Computed values

| crystal | symmetry | system | theory | Sommerfeld coefficient [mJ/(mol K²)] |
|---|---|---|---|---|
| Ru2NiAl | Fm-3m | - | PBEsol+DMFT | 15.988 |
| SrFeRhAs2 | I-4m2 | - | PBEsol+DMFT | 8.670 |
| WMo | Cmmm | - | PBEsol+DMFT | 2.498 |
| Ti3Pt2CoAl3 | P-62m | - | PBEsol+DMFT | 13.833 |
| PdPtSn4 | P4/mmm | - | PBEsol+DMFT | 5.028 |
| RhAl5 | P4/mmm | - | PBEsol+DMFT | 4.932 |
| CrFe2ZnN | P4/mmm | - | PBEsol+DMFT | 56.95 |
| VGe | P2_13 | using the RuGe cell parameters | PBEsol+DMFT | 3.220 |
| Fe2S3 | R-3c | - | PBEsol+DMFT | 4.950 |
| HfTiWPd | P4mm | using the HfTiNbPd cell parameters | PBEsol+DMFT | 6.704 |
| NbSiSb | P4/nmm | - | PBEsol+DMFT | 1.347 |
| HfTiVSe6 | Cm | uniaxial strain ∥ [010]: -1.5% | PBEsol+DMFT | 29.826 |
| Sr4NiPtCu2P4 | Imm2 | ε_biax = -1% in the (001) plane | PBEsol+DMFT | 7.21 |
| CoAuCu | P3m1 | ε_biax = +1% in the (11-20) plane | PBEsol+DMFT | 93.60 |
| Zr2Nb2VN5 | P3m1 | using the Ta2Nb2VN5 cell parameters | PBEsol+DMFT | 10.14 |
| V2Ta4C3N3 | P3m1 | using the V2W4C3N3 cell parameters | PBEsol+DMFT | 19.40 |